Simulation summary

O3-NaO2Ti in No. 166 by GGA-PBEsol -> lowest q = 0 optical phonon frequency ν_opt (minus sign if imaginary) 191.4 1/cm, αV/3 (300 K) 13.29 ×10⁻⁶ K⁻¹, linear thermal expansivity normal to the c-axis at room temperature 11.77 ×10⁻⁶ K⁻¹, CTE ∥ c at room temperature 16.34 ×10⁻⁶ K⁻¹, mode-averaged Grüneisen parameter at room temperature 1.612, heat capacity at room temperature under constant pressure 84.28 J/(mol K)
ordered Cs0.5Rb0.5Br in No. 123 by GGA-PBE -> αV/3 (300 K) 45.06 ×10⁻⁶ K⁻¹, mode-averaged Grüneisen parameter at room temperature 1.714, heat capacity at room temperature under constant pressure 52.98 J/(mol K), standard entropy at 298.15 K 117.38 J/(mol K)
SrZrN2 in R-3m by PBEsol, harmonic -> edge ratio ν_high/ν_low of the lowest-frequency vibrational band gap calculated with PBEsol (1 if no gap opens) 1, PBEsol zero-point energy 54.2 meV per atom, PBEsol vibrational entropy S_vib at 298 K 90.4 J/(mol K)
griceite (lithium fluoride) (LiF) by PBEsol, quasi-harmonic to first order, at constant pressure -> heat capacity at constant pressure at 300 K by PBEsol 43.8 J/(mol K) [experimental value: heat capacity 40.2 J/(mol K) (300 K)]
Cd14Y2Zn3 in No. 166 by a learned potential, quasi-harmonic to first order, at constant pressure, on a structure that the potential relaxed and DFT didn't -> constant-pressure heat capacity at room temperature from a machine-learning potential 483 J/(mol K)
Heusler AlHfPd2 by a learned potential, harmonic, at constant volume, on a structure that the potential relaxed and DFT didn't -> MLIP harmonic CV(298 K) 95.2 J/(mol K)
BMgPbPd6 in No. 216 by PBEsol, quasi-harmonic to first order, at constant pressure, with the electrons' part, if any -> heat capacity at constant pressure at 300 K by PBEsol 213.3 J/(mol K)
Nb2TiC3 in Immm by PET-OMAD-S (machine-learned potential) -> lowest q = 0 optical phonon frequency ν_opt (minus sign if imaginary) 174.6 1/cm, αV/3 (300 K) 7.246 ×10⁻⁶ K⁻¹, mode-averaged Grüneisen parameter at room temperature 1.995, heat capacity at room temperature under constant pressure 111.06 J/(mol K), standard entropy at 298.15 K 102.06 J/(mol K)